Formula, Space group, Functional, R at λ = 450 nm [%], R at λ = 550 nm [%], R at λ = 633 nm [%], R at λ = 650 nm [%]
Au₄MgSc₂Sr, No. 166, r2SCAN meta-GGA, 46, 57, 65, 67